orthorhombic SiGe7 (#25) by PBE → unit cell volume 375.5 Å³, number of formula units Z 2
monoclinic Sr4MnO5 (#12) by r2SCAN+U → unit cell volume 678.0 Å³, number of formula units Z 4
rhombohedral KTaF6 (potassium hexafluorotantalate) (#166) by PET-MAD-S 1.6 (machine-learned potential) → unit cell volume (hexagonal axes, 24 atoms) 396.2 Å³
monoclinic CaMgZn2Se4 (#6) by MACE-MPA-0 (machine-learned potential) → unit cell volume 218.6 Å³, number of atoms in the cell 8
stannite-type CuZn2InSe4 by r2SCAN+rVV10 → unit cell volume (16 atoms) 373.3 Å³
trigonal RuRh2 (#164) by PET-OMat-S (machine-learned potential) → unit cell volume 41.86 Å³, number of atoms in the cell 3
trigonal CaZrTeO6 (#149) by r2SCAN → unit cell volume 123.4 Å³, number of formula units Z 1, volume per atom 13.71 Å³
rhombohedral NaYSe2 (#166) by revPBE → unit cell volume (hexagonal axes, Z = 3) 322.4 Å³
trigonal InGa3P3Sb (#156) by SOGGA → unit cell volume 185.3 Å³, number of formula units Z 1
AlGa3O6 (Cm) by PBEsol → unit cell volume 206.9 Å³, number of atoms in the cell 20, volume per atom 10.34 Å³
hexagonal CoNi7 (#187) by PBEsol → unit cell volume (8 atoms) 83.17 Å³, volume per atom 10.40 Å³
trigonal InGeSe3 (#162) by vdW-DF3-opt2 → unit cell volume (Z = 2) 256.2 Å³, volume per atom 25.62 Å³
cubic Ba2ReMnH6 (#225) by r2SCAN → unit cell volume (Z = 4) 534.4 Å³
tetragonal Ge5HfN8 (#82) by PET-MAD-S 1.6 (machine-learned potential) → unit cell volume (28 atoms) 333.8 Å³, volume per atom 11.92 Å³
CrPt5As (P4/mmm) by r2SCAN → unit cell volume 110.2 Å³, number of atoms in the cell 7
TaAgNi2 (I4/mmm) by HSE06 → unit cell volume (Z = 2) 109.0 Å³
Ca2O2Br3 (C2/m) by HSE06 → unit cell volume (14 atoms) 371.0 Å³, volume per atom 26.50 Å³
In3GaTe4 (Cmcm) by r2SCAN → unit cell volume (32 atoms) 1052 Å³
tetragonal AuAlI4 (#82) by PET-OMAD-S+D3(BJ) (machine-learned potential) → unit cell volume 401.6 Å³, number of atoms in the cell 12
monoclinic ordered W0.5Mo0.5O3 (#6) by rev-vdW-DF2 → unit cell volume (8 atoms) 101.8 Å³
OsFeNi2B4 (Pm) by PET-OMat-S (machine-learned potential) → unit cell volume 68.43 Å³, number of atoms in the cell 8
GeC3Si12 (R3) by PET-MAD-S 1.6 (machine-learned potential) → unit cell volume (hexagonal axes) 704.8 Å³, number of formula units Z 3
orthorhombic YSc3AlN5 (#44) by BEEF-vdW → unit cell volume (Z = 2) 234.5 Å³, volume per atom 11.73 Å³
hexagonal Mg14CdSn (#187) by r2SCAN → unit cell volume (Z = 1) 356.8 Å³
monoclinic Cs2PbHf2O6 (#14) by r2SCAN → unit cell volume (Z = 2) 417.8 Å³
monoclinic Tb3Dy2Se6 (#12) by r2SCAN+rVV10 → unit cell volume 555.1 Å³, number of formula units Z 2
orthorhombic Cu2CdGeSe4 (copper cadmium germanium selenide) (#39) by PBEsol → unit cell volume 729.2 Å³, number of atoms in the cell 32
tetragonal CsCuF4 (#140) by r2SCAN+rVV10 → unit cell volume (Z = 4) 445.9 Å³, volume per atom 18.58 Å³
cubic BZO by PBE → unit cell volume 75.60 Å³, number of atoms in the cell 5
Ti4TaRu3Al2 (P4mm) by PBEsol → unit cell volume (10 atoms) 150.6 Å³
trigonal Ti2W7 (#164) by PBEsol → unit cell volume (Z = 1) 139.9 Å³
cubic CaBi2O4 (#227) by CHGNet 0.3.0 (machine-learned potential) → unit cell volume (Z = 8) 998.7 Å³